Simulation summary

Within HSE06 hybrid DFT, tetragonal Al₄InSb₅ [I4̄m2] is found to have a unit cell volume of 608.2 Å³ and a number of formula units Z of 2. cubic Mo₃V [Fm3̄m] was studied in DFT (PBEsol), where its volume of the unit cell equals 235.2 Å³ and its number of formula units Z equals 4.